Computed values

[r2SCAN] TiNbSi (space group P4/nmm, no. 129): cell volume per atom = 16 Å3/atom